{"formula": "NbAs2(20-1) (C2/m)/Al(100) (Fm-3m)", "xc": "r2SCAN+rVV10", "separation work [J/m²]": 1.86, "closest atomic contact across the interface [Å]": 2.41, "Φ(NbAs2) − Φ(Al) [eV]": 0.692}
{"formula": "R-3m SrZrN2(10-14) on R-3m CaCN2(11-20)", "xc": "r2SCAN+rVV10", "separation work [J/m²]": 0.696, "closest atomic contact across the interface [Å]": 2.46, "interface dipole barrier [eV]": -0.402}
{"formula": "P41212 SiO2(001) on P4/nmm Ba2OTe(001)", "xc": "r2SCAN+rVV10", "separation work [J/m²]": 1.73, "closest atomic contact across the interface [Å]": 2.51, "interface dipole barrier [eV]": 2.79}
{"formula": "Co2AlSi2(11-20) (P-3m1)/FePd(101) (P4/mmm), lattice match 3", "xc": "r2SCAN+rVV10", "separation work [J/m²]": 3.60, "closest atomic contact across the interface [Å]": 2.33, "Φ(Co2AlSi2) − Φ(FePd) [eV]": 0.286}